First-principles data

## tantalum niobium nitride Ta5NbN6 (P-62m, #189)
PET-OMat-S (machine-learned potential) results
cell volume V (Z = 1): 138.9 Å³
volume per atom: 11.58 Å³